Computed values

Q: What does r²SCAN+U give for BiFePaO6 [Cmm2]?
A: The Pa 6d orbital occupancy per atom is 1.5, the Pa 6d-band center vs. VBM (occupied states) is -4.01 eV, the Pa 5f orbital occupancy per atom is 1.5, the Pa 5f-band center vs. VBM (occupied states) is -2.60 eV, the O 2p orbital occupancy per atom is 4.8 and the O 2p-band center vs. VBM (occupied states) is -3.01 eV.

Q: What does r²SCAN+rVV10 give for Ca5As4 [Cmce]?
A: The As 4s orbital occupancy per atom is 1.8, the As 4s-band center vs. VBM (occupied states) is -10.09 eV, the As 4p orbital occupancy per atom is 4.7 and the As 4p-band center vs. VBM (occupied states) is -2.04 eV.

Q: What does r²SCAN+rVV10 give for C12H8F12I2N2 [P-1]?
A: The I 5p orbital occupancy per atom is 4.9, the I 5p-band center vs. VBM (occupied states) is -0.37 eV, the F 2p orbital occupancy per atom is 5.2 and the F 2p-band center vs. VBM (occupied states) is -5.50 eV.

Q: What does r²SCAN+rVV10 give for Ga4Bi3As [R3m]?
A: The Ga 4s orbital occupancy per atom is 1.2, the centroid of the occupied Ga 4s PDOS (EF = 0) is -6.80 eV, the Ga 4p orbital occupancy per atom is 1.9, the Bi 6s orbital occupancy per atom is 1.5, the centroid of the occupied Bi 6s PDOS (EF = 0) is -11.34 eV and the Bi 6p orbital occupancy per atom is 3.2.

Q: What does DFT (r2SCAN) give for ThPtAl [P-62m]?
A: The Al 3p orbital occupancy per atom is 2.2 and the centroid of the occupied Al 3p PDOS (EF = 0) is -2.89 eV.

Task: estimate the DFT (r2SCAN) result for La6Pd2Au [Immm].
Answer: Au 5d orbital occupancy per atom 9.5 and centroid of the occupied Au 5d PDOS (EF = 0) -4.69 eV

Q: What does DFT (r2SCAN) give for CaYPd [I4mm]?
A: The Y 4d orbital occupancy per atom is 2.1, the centroid of the occupied Y 4d PDOS (EF = 0) is -1.74 eV, the Pd 4d orbital occupancy per atom is 9.4 and the centroid of the occupied Pd 4d PDOS (EF = 0) is -3.35 eV.

Task: estimate the DFT (r2SCAN) result for Sc2Pt4GeSi [Amm2].
Answer: Sc 3d orbital occupancy per atom 1.8, centroid of the occupied Sc 3d PDOS (EF = 0) -2.71 eV, Pt 5d orbital occupancy per atom 9.0, centroid of the occupied Pt 5d PDOS (EF = 0) -3.98 eV, Ge 4s orbital occupancy per atom 1.4 and centroid of the occupied Ge 4s PDOS (EF = 0) -9.84 eV